Calculated properties

Within r2SCAN meta-GGA, LaTi$_{4}$S$_{8}$ (lanthanum titanium sulfide) (R$\bar{3}$m) is found to have a NN Ti–S separation of 2.43 Å and a NN La–S separation of 2.84 Å.

C13H12BrCl2NO5 (P-1) was studied in r2SCAN+rVV10, where its NN C–H separation equals 1.08 Å, its NN C–O separation equals 1.21 Å, its d$_{NN}$(C–C) equals 1.33 Å, its NN C–N separation equals 1.37 Å, its NN C–Cl separation equals 1.68 Å and its NN C–Br separation equals 1.86 Å.

LiNpSn$_{2}$Br$_{8}$ (lithium neptunium tin bromide) (P2/m) was studied in r2SCAN+rVV10, where its NN Li–Br separation equals 2.72 Å, its NN Sn–Br separation equals 2.85 Å and its NN Np–Br separation equals 2.88 Å.

Within r2SCAN+rVV10, C$_{6}$H$_{6}$BrNO$_{2}$ (P2$_{1}$/c) is found to have a NN H–O separation of 1.01 Å, a NN H–N separation of 1.04 Å, a NN C–H separation of 1.08 Å, a NN C–O separation of 1.21 Å, a d$_{NN}$(C–C) of 1.38 Å and a NN H–Br separation of 2.08 Å.